At the HSE06 level, Cs2Ni3RhF12 (R-3m) shows a calculated single-spin-channel band gap of 4.56 eV. According to HSE06, VAc3N5 (I4/mcm) has a calculated single-spin-channel band gap of 2.42 eV. At the HSE06 level, MnHgSe2 (R-3m) shows a calculated single-spin-channel band gap of 1.65 eV. At the HSE06 level, V3W2O12 (Pbcn) shows a calculated single-spin-channel band gap of 3.74 eV. According to HSE06, KCa3(CO3)4 (R32) has a calculated single-spin-channel band gap of 7.00 eV. According to HSE06, MnNaCs2I6 (P-3m1) has a calculated single-spin-channel band gap of 3.82 eV. At the HSE06 level, CuAg2F5 (Pbam) shows a calculated single-spin-channel band gap of 4.22 eV. At the HSE06 level, AmMnS3 (Pnma) shows a calculated single-spin-channel band gap of 1.59 eV. According to HSE06, Hg3NaCs4F12 (Im-3m) has a calculated single-spin-channel band gap of 4.00 eV. According to HSE06, CaYNiO4 (I4mm) has a calculated single-spin-channel band gap of 3.52 eV. According to HSE06, Pd3Na4KF12 (Im-3) has a calculated single-spin-channel band gap of 4.45 eV. At the HSE06 level, MnCuSe2 (P-42m) shows a calculated single-spin-channel band gap of 3.03 eV. According to HSE06, SnScSr2O6 (Fm-3m) has a calculated single-spin-channel band gap of 6.36 eV. At the HSE06 level, HgCu3Rb2F12 (C2/m) shows a calculated single-spin-channel band gap of 2.05 eV. According to HSE06, RbNa2C2O6 (C2/m) has a calculated single-spin-channel band gap of 6.65 eV. At the HSE06 level, PdCu5Y2Ba4O14 (Fmmm) shows a calculated single-spin-channel band gap of 0.32 eV. According to HSE06, Cu4P3O12 (C2/c) has a calculated single-spin-channel band gap of 4.16 eV. At the HSE06 level, Ag2MnInSe4 (I-4) shows a calculated single-spin-channel band gap of 2.30 eV. According to HSE06, Al2Bi5O12 (C2/m) has a calculated single-spin-channel band gap of 1.99 eV. According to HSE06, CrNiTlS3 (P21/m) has a calculated single-spin-channel band gap of 2.08 eV. According to HSE06, Ag2Cu2F7 (Fd-3m) has a calculated single-spin-channel band gap of 4.24 eV. At the HSE06 level, Co2CrSi (Fm-3m) shows a calculated single-spin-channel band gap of 2.88 eV. According to HSE06, TlEu2Br6 (P-31m) has a calculated single-spin-channel band gap of 4.96 eV. According to HSE06, RhRb2I2Br4 (Fmmm) has a calculated single-spin-channel band gap of 1.83 eV.